tetragonal CsKNa<sub>2</sub>Li<sub>12</sub>Si<sub>4</sub>O<sub>16</sub> in I4/m, holes in the valence band
functional: r2SCAN + SOC
remark: The holes are so heavy that they may hop rather than move in bands, which the calculation assumes
thermoelectric power at 600 K and a carrier density of 1e+18 cm⁻³: 780 uV/K
thermoelectric power at 600 K and a carrier density of 1e+19 cm⁻³: 582 uV/K
thermoelectric power at 600 K and a carrier density of 1e+20 cm⁻³: 384 uV/K
thermoelectric power at 600 K and a carrier density of 1e+21 cm⁻³: 189 uV/K

trigonal strontium magnesium tantalate in P-3m1, electrons in the conduction band
functional: r2SCAN + SOC
thermoelectric power at 600 K and a carrier density of 1e+18 cm⁻³: -586 uV/K
thermoelectric power at 600 K and a carrier density of 1e+19 cm⁻³: -390 uV/K
thermoelectric power at 600 K and a carrier density of 1e+20 cm⁻³: -217 uV/K
thermoelectric power at 600 K and a carrier density of 1e+21 cm⁻³: -108 uV/K

monoclinic barium bismuthate in C2/m, electrons in the conduction band
functional: r2SCAN + SOC
remark: The undoped crystal's own electrons and holes change the coefficient by 10 μV/K or more up to 10¹⁸ per cm³ at 300 K, up to 10¹⁹ at 600 K and up to 10²⁰ at 900 K, and the second set's often at heavier doping and lower temperature too. Those values hang on the gap, and on giving electrons and holes the same relaxation time. r2SCAN usually makes a gap too narrow. HSE06 gives these bands a gap of 0.59 eV
thermoelectric power at 600 K and a carrier density of 1e+18 cm⁻³: -80 uV/K
thermoelectric power at 600 K and a carrier density of 1e+19 cm⁻³: -167 uV/K
thermoelectric power at 600 K and a carrier density of 1e+20 cm⁻³: -136 uV/K

alpha-strontium metatantalate, holes in the valence band
functional: r2SCAN + SOC
remark: The holes are so heavy that they may hop rather than move in bands, which the calculation assumes
thermoelectric power at 600 K and a carrier density of 1e+18 cm⁻³: 827 uV/K
thermoelectric power at 600 K and a carrier density of 1e+19 cm⁻³: 629 uV/K
thermoelectric power at 600 K and a carrier density of 1e+20 cm⁻³: 430 uV/K
thermoelectric power at 600 K and a carrier density of 1e+21 cm⁻³: 231 uV/K

Zn3TeSe2 in Cc, holes
functional: r2SCAN + SOC
thermoelectric power at 600 K and a carrier density of 1e+18 cm⁻³: 583 uV/K
thermoelectric power at 600 K and a carrier density of 1e+19 cm⁻³: 387 uV/K
thermoelectric power at 600 K and a carrier density of 1e+20 cm⁻³: 206 uV/K
thermoelectric power at 600 K and a carrier density of 1e+21 cm⁻³: 77 uV/K

α-lead fluoride, electrons in the conduction band
functional: HSE06 + SOC
thermoelectric power at 600 K and a carrier density of 1e+18 cm⁻³: -679 uV/K
thermoelectric power at 600 K and a carrier density of 1e+19 cm⁻³: -482 uV/K
thermoelectric power at 600 K and a carrier density of 1e+20 cm⁻³: -296 uV/K
thermoelectric power at 600 K and a carrier density of 1e+21 cm⁻³: -148 uV/K

tetragonal CaCu<sub>2</sub>O<sub>2</sub> in I4<sub>1</sub>/amd, holes in the valence band
functional: r2SCAN + SOC
thermoelectric power at 600 K and a carrier density of 1e+18 cm⁻³: 738 uV/K
thermoelectric power at 600 K and a carrier density of 1e+19 cm⁻³: 540 uV/K
thermoelectric power at 600 K and a carrier density of 1e+20 cm⁻³: 343 uV/K
thermoelectric power at 600 K and a carrier density of 1e+21 cm⁻³: 159 uV/K

shandite-type Co<sub>3</sub>InSnS<sub>2</sub>, holes in the valence band
functional: HSE06 + SOC
thermoelectric power at 600 K and a carrier density of 1e+18 cm⁻³: 505 uV/K
thermoelectric power at 600 K and a carrier density of 1e+19 cm⁻³: 386 uV/K
thermoelectric power at 600 K and a carrier density of 1e+20 cm⁻³: 216 uV/K
thermoelectric power at 600 K and a carrier density of 1e+21 cm⁻³: 84 uV/K